According to r²SCAN+U, silver ferrite in I-42d has an epitaxial strain on Ni(001) (best simple symmetry-preserving lattice match) of 3.0 %.